[r²SCAN] SrCaPd₂Zn₂ (P3̄m1, No. 164): resistivity times mean free path along worst axis = 28.5 ×10⁻¹⁶ Ω m²
[r2SCAN+rVV10] Li2SnSe3 (Cc): energy above hull = 0.0 meV/atom, cohesive energy = 3.42 eV/atom, density = 4.05 g/cm³, formation energy with spin-orbit coupling = -0.947 eV/atom; vs experiment: Li2SnSe3 (monoclinic): density 4.078 g/cm³ (single crystal, calculated from X-ray cell)
[r²SCAN] Y₃Mg₂RhIr₂In (Amm2, No. 38), (010) slab, top layer half a layer of Mg, then YRhIn: work function = 3.45 eV
[WC] KLaCl4 (P4/mmm), on the lattice of KLaBr4: calculated smallest direct gap = 2.931 eV
[r2SCAN+rVV10] TlAg₂InSe₄ (I4̄, No. 82): reflectance (450 nm) = 27 %, reflectance (550 nm) = 23 %, reflectance (633 nm) = 28 %, reflectance (650 nm) = 30 %
[r²SCAN] ZrTi₂Te (Cmcm, No. 63): formation energy = -0.52 eV/atom
[r2SCAN+U] BaIn₂CrF₈ (P1̄, No. 2): Curie Weiss temperature = 1.8 K
[r²SCAN] Ba₂YZn₆ (P6/mmm, No. 191): plasma frequency = 4.19 eV, rms Fermi velocity = 4.50 ×10⁵ m/s, resistivity times mean free path = 14.1 ×10⁻¹⁶ Ω m², lowest plasma frequency = 3.91 eV, highest plasma frequency = 4.70 eV, resistivity times mean free path along best axis = 10.8 ×10⁻¹⁶ Ω m²
[HSE] Ba₂LaFe₃O₉ (P3̄m1, No. 164), (011̄2) slab, top layer half a layer of O, then BaFeO, from the bulk band edges: surface electron affinity = 4.99 eV
[r2SCAN+rVV10] ZnSnAsP (Cc), (111) surface: surface energy = 0.96 J/m2
[r²SCAN] In(IO₃)₃ (indium(III) iodate) (P6₃, No. 173): nearest neighbours (I–O) = 1.78 Å, nearest neighbours (In–O) = 2.15 Å
[r²SCAN] BaCa₄Si₃ (P4/mmm, No. 123): quadrupole coupling size (Ca) = 0.588 MHz, highest NQR line (Ca) = 0.114 MHz